Computed values

With r2SCAN meta-GGA, we obtain for ordered Sn₀.₁₂₅Si₀.₈₇₅ (R3m) (-3% biaxial strain in (0001), no Poisson relaxation) a computed energy gap of 0.00 eV.

With r2SCAN meta-GGA, we obtain for CuHf₂F₁₁ (C2/c) a ΔE_hull of 75 meV atom⁻¹, a cohesive energy (E_coh) of 5.19 eV atom⁻¹, a calculated density of 5.76 g/cm3 and an E_form (SOC) of -3.309 eV atom⁻¹.

Calculations on holes in MgF2 (Pa-3) with r2SCAN + SOC (remark: The holes are so heavy that they may hop rather than move in bands, which the calculation assumes) yield a Seebeck coefficient at 300 K and a carrier concentration of 1e+18 cm⁻³ of 821 uV/K, a Seebeck coefficient at 300 K and a carrier concentration of 1e+19 cm⁻³ of 623 uV/K, a Seebeck coefficient at 300 K and a carrier concentration of 1e+20 cm⁻³ of 426 uV/K and a Seebeck coefficient at 300 K and a carrier concentration of 1e+21 cm⁻³ of 235 uV/K.

With AM05, we obtain for Ti₄CN₃ (Cmmm) a density of electronic states g(E) within roughly 0.2 eV on either side of the Fermi level of 0.368 states/eV per atom.

With r2SCAN meta-GGA, we obtain for LiErO2 (P21/c) a u_rms(Li) along a at 298 K of 0.154 Å, an rms displacement of Li along the b axis at 298 K of 0.104 Å, an rms vibrational amplitude of lithium in the c direction at 298 K of 0.178 Å, a u_rms(Er) along a at 298 K of 0.066 Å, an rms displacement of Er along the b axis at 298 K of 0.064 Å and an rms vibrational amplitude of erbium in the c direction at 298 K of 0.066 Å.

Calculations on MgTiNi₂ (P4/mmm) with r2SCAN meta-GGA yield a N(EF) of 0.72 per eV per atom.

With HSE06 hybrid DFT, we obtain for a lanthanum atom occupying a magnesium lattice site (La_Mg) in ordered Mg₀.₁₂₅Zn₀.₈₇₅Se (F4̄3m) a charge-state transition level (+1/0) referenced to the VBM of 2.47 eV and a charge-state transition level (+1/0) under the CBM of 0.02 eV.

With r2SCAN+U, we obtain for CaMn₄O₈ (C2/m) an elastic stiffness constant C44 of 23.8 GPa, an elastic stiffness constant C55 of 24.7 GPa, an elastic stiffness constant C66 of 82.6 GPa, an elastic stiffness constant C15 of -9.3 GPa, an elastic stiffness constant C25 of 5.0 GPa and an elastic stiffness constant C35 of 8.3 GPa.